Q: What does r²SCAN give for Nb2Co3Rh3 (Pmmm)?
A: The single-crystal elastic constant C11 is 360 GPa, the single-crystal elastic constant C12 is 198 GPa, the single-crystal elastic constant C13 is 180 GPa, the single-crystal elastic constant C22 is 336 GPa, the single-crystal elastic constant C23 is 179 GPa and the single-crystal elastic constant C33 is 241 GPa.

Task: estimate the r2SCAN+rVV10 with HSE06 band edges result for Li on Zn's site in MgZnSe2 (Cm) (site 2a at 0.75 0 0.25) (remark: further charges may be stable).
Answer: zero-phonon line (ZPL) for electron capture at q = 0 2.33 eV, Franck–Condon relaxation energy on electron trapping by the 0 charge state 0.47 eV, average phonon energy ⟨ħω⟩ for electron trapping at a defect of charge 0 28 meV, S (Huang–Rhys, lower bound) for e⁻ capture at q = 0 16.9, classical barrier for nonradiative electron capture in the 0 charge state 1.84 eV and photoluminescence peak energy for radiative recombination of a conduction-band electron with the defect in charge state 0 1.86 eV

Q: What does r2SCAN+rVV10 give for P42/mnm ZnF2(100) on Pnma CaSnO3(001)?
A: The separation work is 2.16 J m⁻², the minimum atom–atom distance between film and substrate is 1.88 Å and the dipole-induced potential shift at the interface is 1.45 eV.

Task: estimate the r2SCAN+rVV10 result for C7H6ClN5 (P2_1/c).
Answer: hull distance 329 meV atom⁻¹, E_coh per atom 4.87 eV/atom and crystal density 1.60 g/cm³

Task: estimate the r²SCAN result for Ca3Ga2P4 (C2/c) (at 300 K).
Answer: κph ∥ a 2.1 W/mK, phonon thermal conductivity along b 2.2 W/mK and c-axis lattice thermal conductivity 1.9 W/mK

Task: estimate the r²SCAN result for RhPtNaO4 (Imma).
Answer: hull distance 2 meV atom⁻¹, E_coh per atom 4.44 eV/atom, crystal density 7.40 g/cm³ and ΔEf with SOC -1.090 eV/atom

Task: estimate the r2SCAN+rVV10 shifted to the HSE06 gap result for YPrTl2Se4 (P2/m).
Answer: refractive index nb at 589 nm 2.95, real part of the refractive index for E ∥ a at 589 nm 2.96 and refractive index n for 589 nm light polarised normal to (001) 3.04

Task: estimate the r²SCAN result for CdNa4O3 (Cc).
Answer: magnetic moment 0.0 μB per atom

Task: estimate the r²SCAN result for AlCr4Ta5 (P4/mmm).
Answer: maximum ρλ over the transport axes 106 ×10⁻¹⁶ Ω m²

Task: estimate the r²SCAN result for Ru2Ba2Ge2C (C2/m).
Answer: zz component of the C electric-field-gradient tensor in its principal axis system -3.56 ×10²¹ V/m² and ηQ(C) 0.21

Task: estimate the r²SCAN result for a random mixed crystal of Pd2Si0.476As0.524 (P-62m).
Answer: E_f -0.5 eV/atom

Task: estimate the r2SCAN + SOC result for MoCr2Ni9 (P4/mmm).
Answer: m_orb(Mo) for M ∥ a -0.013 μ_B

Task: estimate the r²SCAN result for skutterudite Co2Ge3S3 (R-3).
Answer: bulk modulus B 119 GPa

Task: estimate the GGA-PBEsol result for Ti4ZrHf3As4 (Amm2).
Answer: bulk modulus B 153 GPa

Q: What does MACE-MPA-0 (machine-learned potential) give for the (110) facet of PdMoHf4 (P4/mmm) (4.7 Å thick layer)?
A: The surface energy per unit area is 1.7 J m⁻².

Task: estimate the r2SCAN+rVV10 result for the (110) facet of SnGa4Sb2Se (I-42m).
Answer: surface energy per unit area 0.7 J m⁻²

Q: What does HISS give for GeTe2 (P-3m1)?
A: The frequency of the lowest Γ-point optical mode (negative values denote imaginary frequencies) is 115.0 cm^-1.

Q: What does r2SCAN + SOC give for BeRb2GeCl6 (R3m)?
A: The valence-band spin splitting is 4 meV, the conduction band spin-splitting energy is 0.00 meV and the conduction-band spin-splitting coefficient α is 0.06 eV Å.

Task: estimate the r2SCAN+rVV10 result for C16H14Br2N2O2 (P2_1/c).
Answer: energy offset between the first and second valence bands 0.00 eV

Q: What does r2SCAN+rVV10 give for Sc3Te4 (R3m)?
A: The bulk modulus B is 34 GPa.

Q: What does rVV10 give for Ta2Se (P4/nmm)?
A: The frequency of the lowest Γ-point optical mode (negative values denote imaginary frequencies) is 43.42 cm^-1.

Task: estimate the HSE result for GaInMgO4 (R3m).
Answer: clamped-ion dielectric permittivity ε(∞) 3.50, refractive index (RI) 1.87, birefringence Δn 0.057, below-gap reflectance 0.092 and high-frequency polarizability α∞ 8.81 Å³ per formula unit

Task: estimate the r2SCAN+rVV10 result for CdSe (Cmcm).
Answer: E_f -0.5 eV/atom
Experimentally, CdSe (α, P63mc) has a formation enthalpy of -0.7203 eV/atom (298.15 K, from vapour pressure at 813-1013 K, Knudsen effusion).

Q: What does r²SCAN give for La3CaSi8 (P-4m2)?
A: The mean atomic volume is 22 Å³/atom.

Q: What does r2SCAN with HSE06's shift give for Si19.7Al12.2Mg5.2O62.9 glass (remark: a learned potential made the glass)?
A: The computed Tauc optical gap is 6.309 eV and the refractive index at a wavelength of 633 nm is 1.566.

Task: estimate the HSE result for ScNi2Te3 (P2_1/m).
Answer: computed band gap Eg 0.0 eV

Q: What does r²SCAN give for MgPoO3 (Pnma)?
A: The E_f is -1.8 eV/atom.

Q: What does HSE give for Zn3MgS2Te2 (C2) (-1.6% [100] uniaxial strain)?
A: The frequency of the lowest Γ-point optical mode (negative values denote imaginary frequencies) is 69.15 cm^-1.

Q: What does r2SCAN+rVV10 give for indium-arsenic-sulfur glass (15 at.% In, 27 at.% As and 58 at.% S) (remark: a learned potential made the glass)?
A: The cv (harmonic, 500 K) is 0.430 J/g·K and the cv (harmonic, 600 K) is 0.435 J/g·K.

Q: What does r²SCAN give for MgGaO4B (Pnma) (at T = 300 K)?
A: The κph ∥ a is 6.3 W/mK, the phonon thermal conductivity along b is 10 W/mK and the c-axis lattice thermal conductivity is 7.3 W/mK.

Q: What does r²SCAN give for AlGaAu2Ba (I-4m2)?
A: The interband contribution to ε2 at 3 eV is 8.3 and the interband contribution to ε2 at 5 eV is 5.1.

Q: What does HSE06 + SOC give for n-type conduction in Rh2LiSi2 (P4/mbm)?
A: The Seebeck coefficient at 900 K and a carrier concentration of 1e+18 cm⁻³ is 3 μV/K, the Seebeck coefficient at 900 K and a carrier concentration of 1e+19 cm⁻³ is 3 μV/K, the Seebeck coefficient at 900 K and a carrier concentration of 1e+20 cm⁻³ is 2 μV/K and the Seebeck coefficient at 900 K and a carrier concentration of 1e+21 cm⁻³ is 0 μV/K.